{"compound": "Tb2Ti2O5S2", "space_group": "I4/mmm", "system": "N on O's site, site 8g at 0 0.5 0.1", "method": "DD-RSH-CAM", "remark": "further charges may be stable; 4f levels left out", "transition level above valence band (0/-1) [eV]": 0.25, "transition level below conduction band (0/-1) [eV]": 2.37}